Simulation summary

| Formula | Space group | Theory | Result |
|---|---|---|---|
| berdesinskiite (TiV$_{2}$O$_{5}$) | - | r2SCAN+U | volume of the conventional unit cell 336.3 Å³; number of formula units Z 4 |
| trigonal TaSnS$_{2}$Se$_{2}$ | P$\bar{3}$m1 | rVV10 | volume of the conventional unit cell (6 atoms) 139.1 Å³ |
| cubic Mg$_{3}$BeTe$_{4}$ | P$\bar{4}$3m | LDA | volume of the conventional unit cell (Z = 1) 236.0 Å³ |
| hexagonal LaSi$_{2}$ | P6/mmm | PET-OMat-S (machine-learned potential) | volume of the conventional unit cell 64.76 Å³; number of formula units Z 1 |
| orthorhombic Ni$_{4}$(Se$_{2}$O$_{7}$)(SeO$_{4}$)$_{3}$ | Amm2 | r2SCAN+U+rVV10 | volume of the conventional unit cell (56 atoms) 685.4 Å³; volume per atom 12.24 Å³ |
| monoclinic CdSe$_{2}$O$_{5}$ | C2/c | PBEsol | volume of the conventional unit cell (Z = 4) 479.9 Å³; volume per atom 15.00 Å³ |
| orthorhombic Hf$_{4}$RhCu | Cmmm | r²SCAN | volume of the conventional unit cell (12 atoms) 221.5 Å³ |
| Y3RuTl3Ge2 | P-62m | r²SCAN | volume of the conventional unit cell 205.4 Å³; number of formula units Z 1 |